Simulation summary

- LiBiTe₂ (R-3m), temperature: 300, bands: hse06, carriers: holes, doping: 19: AMSET without the carriers' screening of phonons (r2SCAN's bands fitted to HSE06's, with spin-orbit coupling) thermoelectric power from AMSET for 10¹⁹ holes/cm³ at room temperature 275 μV K⁻¹, p-type PF_max (AMSET, 300 K) 19.6 μW/(cm K²), p-type PF_max (AMSET, best axis, 300 K) 20.4 μW/(cm K²), ratio of the maximum p-type power factor along the best axis to the worst-axis power factor at the same carrier concentration (AMSET, 300 K) 1.2, maximum p-type thermoelectric figure of merit at room temperature (assumed κL) 0.27